At the r2SCAN+rVV10 shifted to the HSE06 gap level, the potassium actinium uranium telluride K3AcU2Te6 [C2/m] shows a refractive index extrapolated to infinite wavelength of 2.48, a high-frequency dielectric constant ε_∞ of 6.16, a refractive index at a wavelength of 589 nm of 2.30, a long-wavelength refractive-index anisotropy of 0.258, a birefringence value (Δn) at λ = 589 nm of 0.023 and an energy at which direct absorption first reaches 1 per micrometre of 1.29 eV.
At the r2SCAN+rVV10 shifted to the HSE06 gap level, AgBrF3 [P1] shows a refractive index extrapolated to infinite wavelength of 2.34, a high-frequency dielectric constant ε_∞ of 5.48, a long-wavelength refractive-index anisotropy of 1.344, a birefringence value (Δn) at λ = 589 nm of 0.944 and an energy at which direct absorption first reaches 1 per micrometre of 1.82 eV.
According to r2SCAN+rVV10 shifted to the HSE06 gap, Ga2SbTe4Cl7 [P2_1/c] has a refractive index extrapolated to infinite wavelength of 2.42, a high-frequency dielectric constant ε_∞ of 5.87, a refractive index at a wavelength of 589 nm of 2.69, a long-wavelength refractive-index anisotropy of 0.273, a birefringence value (Δn) at λ = 589 nm of 0.238 and an energy at which direct absorption first reaches 1 per micrometre of 1.92 eV.
At the r2SCAN shifted to the HSE06 gap level, the sodium copper zirconium sulfide Na2Cu2Zr3S8 [C2/m] shows a refractive index extrapolated to infinite wavelength of 2.72, a high-frequency dielectric constant ε_∞ of 7.37, a refractive index at a wavelength of 589 nm of 3.09, a long-wavelength refractive-index anisotropy of 0.381, a birefringence value (Δn) at λ = 589 nm of 0.557 and an energy at which direct absorption first reaches 1 per micrometre of 1.69 eV.
According to r2SCAN shifted to the HSE06 gap, Pb12Ta9O20F29 [I4/m] has a refractive index extrapolated to infinite wavelength of 1.93, a high-frequency dielectric constant ε_∞ of 3.73, a refractive index at a wavelength of 589 nm of 1.97, a long-wavelength refractive-index anisotropy of 0.051, a birefringence value (Δn) at λ = 589 nm of 0.059 and an Abbe number (ν_d) of 31.
At the r2SCAN shifted to the HSE06 gap level, CuPO4 [I-4] shows a refractive index extrapolated to infinite wavelength of 2.41, a high-frequency dielectric constant ε_∞ of 5.82, a refractive index at a wavelength of 589 nm of 3.31, a long-wavelength refractive-index anisotropy of 0.487, a birefringence value (Δn) at λ = 589 nm of 0.525 and an energy at which direct absorption first reaches 1 per micrometre of 2.27 eV.
At the r2SCAN shifted to the HSE06 gap level, HfB2O5 [P21/c] shows a refractive index extrapolated to infinite wavelength of 1.89, a high-frequency dielectric constant ε_∞ of 3.57, a refractive index at a wavelength of 589 nm of 1.91, a long-wavelength refractive-index anisotropy of 0.015, a birefringence value (Δn) at λ = 589 nm of 0.016 and an Abbe number (ν_d) of 66.
At the r2SCAN+rVV10 shifted to the HSE06 gap level, Rb3HS [P-1] shows a refractive index extrapolated to infinite wavelength of 1.74, a high-frequency dielectric constant ε_∞ of 3.03, a refractive index at a wavelength of 589 nm of 1.81, a long-wavelength refractive-index anisotropy of 0.015, a birefringence value (Δn) at λ = 589 nm of 0.019 and an Abbe number (ν_d) of 14.
According to r2SCAN+rVV10 shifted to the HSE06 gap, SrBr2·2H2O [C2/m] has a refractive index extrapolated to infinite wavelength of 1.61, a high-frequency dielectric constant ε_∞ of 2.59, a refractive index at a wavelength of 589 nm of 1.63, a long-wavelength refractive-index anisotropy of 0.082, a birefringence value (Δn) at λ = 589 nm of 0.088 and an Abbe number (ν_d) of 41.
According to r2SCAN+rVV10 shifted to the HSE06 gap, AcHI2 [R3m] has a refractive index extrapolated to infinite wavelength of 2.14, a high-frequency dielectric constant ε_∞ of 4.60, a refractive index at a wavelength of 589 nm of 2.22, a long-wavelength refractive-index anisotropy of 0.006, a birefringence value (Δn) at λ = 589 nm of 0.009 and an Abbe number (ν_d) of 21.
At the r2SCAN+rVV10 shifted to the HSE06 gap level, the magnesium mercury telluride MgHg2Te3 [Cc] shows a refractive index extrapolated to infinite wavelength of 2.96, a high-frequency dielectric constant ε_∞ of 8.74, a refractive index at a wavelength of 589 nm of 3.43, a long-wavelength refractive-index anisotropy of 0.017, a birefringence value (Δn) at λ = 589 nm of 0.112 and an energy at which direct absorption first reaches 1 per micrometre of 1.09 eV.
At the r2SCAN+rVV10 shifted to the HSE06 gap level, C12H8ClN3OS [P-1] shows a refractive index extrapolated to infinite wavelength of 1.84, a high-frequency dielectric constant ε_∞ of 3.40, a refractive index at a wavelength of 589 nm of 1.91, a long-wavelength refractive-index anisotropy of 0.303, a birefringence value (Δn) at λ = 589 nm of 0.356 and an Abbe number (ν_d) of 16.
According to r2SCAN+rVV10 shifted to the HSE06 gap, Rb2AgBr2Cl2 [Pmm2] has a refractive index extrapolated to infinite wavelength of 2.04, a high-frequency dielectric constant ε_∞ of 4.18, a refractive index at a wavelength of 589 nm of 1.62, a long-wavelength refractive-index anisotropy of 0.678, a birefringence value (Δn) at λ = 589 nm of 0.201 and an energy at which direct absorption first reaches 1 per micrometre of 1.48 eV.
According to r2SCAN shifted to the HSE06 gap, K3BS3O12 [Ibca] has a refractive index extrapolated to infinite wavelength of 1.52, a high-frequency dielectric constant ε_∞ of 2.30, a refractive index at a wavelength of 589 nm of 1.53, a long-wavelength refractive-index anisotropy of 0.012, a birefringence value (Δn) at λ = 589 nm of 0.013 and an Abbe number (ν_d) of 87.
According to r2SCAN shifted to the HSE06 gap, the lithium scandium plutonium selenide Li2ScPuSe4 [P2/m] has a refractive index extrapolated to infinite wavelength of 2.65, a high-frequency dielectric constant ε_∞ of 7.02, a refractive index at a wavelength of 589 nm of 2.90, a long-wavelength refractive-index anisotropy of 0.288, a birefringence value (Δn) at λ = 589 nm of 0.475 and an energy at which direct absorption first reaches 1 per micrometre of 1.69 eV.
At the r2SCAN shifted to the HSE06 gap level, the lutetium silver selenide LuAgSe2 [P-3m1] shows a refractive index extrapolated to infinite wavelength of 2.80, a high-frequency dielectric constant ε_∞ of 7.85, a refractive index at a wavelength of 589 nm of 3.11, a long-wavelength refractive-index anisotropy of 0.012, a birefringence value (Δn) at λ = 589 nm of 0.022 and an energy at which direct absorption first reaches 1 per micrometre of 2.61 eV.